crystal  space group  case  functional  result
Co₂Ag₂Cu₃  Cm, #8  -  PBEsol+DMFT  electronic heat capacity coefficient γ 68.600 mJ/(mol K²)
Ca2RuAuN  P4/mmm  -  DFT (r2SCAN)  energy above hull 56 meV/atom; cohesive energy 4.43 eV/atom; states at Fermi level 0.36 per eV per atom; unenhanced Sommerfeld coefficient 4.25 mJ/(mol K²); density 6.89 g/cm³; formation energy with spin-orbit coupling -0.689 eV/atom
La₂PdAl₃  P6₃/mmc, #194  -  DFT (r2SCAN)  energy above hull 15 meV/atom; cohesive energy 4.46 eV/atom; states at Fermi level 0.57 per eV per atom; unenhanced Sommerfeld coefficient 8.04 mJ/(mol K²); density 5.98 g/cm³
ScZrNiZn  P4mm  -  PBEsol+DMFT  electronic heat capacity coefficient γ 6.232 mJ/(mol K²)
Ru2HfSi  P4/mmm  -  DFT-PBEsol  mean linear thermal expansion coefficient at 300 K 7.639 10⁻⁶/K; mean Grüneisen parameter at 300 K 2.113; heat capacity at constant pressure at 300 K 93.28 J/(mol K); entropy at 298.15 K 115.40 J/(mol K)
Hf₂Fe₃Si₄  Cmce, #64  -  DFT (r2SCAN)  energy above hull 30 meV/atom; cohesive energy 5.57 eV/atom; states at Fermi level 0.40 per eV per atom; unenhanced Sommerfeld coefficient 8.37 mJ/(mol K²); density 8.76 g/cm³; formation energy with spin-orbit coupling -0.526 eV/atom
Cr2WMoN4  P-6m2  -  PBEsol+DMFT  electronic heat capacity coefficient γ 19.312 mJ/(mol K²)
YCuMnTe₃  Cmcm, #63  -  r2SCAN+rVV10  vibrational entropy (50 K) 42.6 J/(mol K); vibrational entropy (100 K) 108.6 J/(mol K); vibrational entropy (200 K) 199.2 J/(mol K); vibrational entropy (298 K) 256.8 J/(mol K); vibrational entropy (600 K) 359.4 J/(mol K); vibrational entropy (1000 K) 435.6 J/(mol K)
NiAg₄Sn  C2/m, #12  lattice parameters set to PdAg₄Sn values  PBEsol+DMFT  electronic heat capacity coefficient γ 8.892 mJ/(mol K²)
Y₂MnIr₄Ge₃  P4̄m2, #115  -  DFT (r2SCAN)  energy above hull 39 meV/atom; cohesive energy 5.98 eV/atom; states at Fermi level 0.48 per eV per atom; unenhanced Sommerfeld coefficient 11.3 mJ/(mol K²); density 11.46 g/cm³; formation energy with spin-orbit coupling -0.808 eV/atom
VPd₅As  P4/mmm, #123  -  DFT (r2SCAN)  energy above hull 0.0 meV/atom; cohesive energy 4.37 eV/atom; states at Fermi level 0.43 per eV per atom; unenhanced Sommerfeld coefficient 7.00 mJ/(mol K²); density 10.07 g/cm³
NiAuTe4  P2/m  -  r2SCAN+rVV10  energy above hull 25 meV/atom; cohesive energy 3.26 eV/atom; states at Fermi level 0.50 per eV per atom; unenhanced Sommerfeld coefficient 7.08 mJ/(mol K²); density 8.52 g/cm³; formation energy with spin-orbit coupling -0.131 eV/atom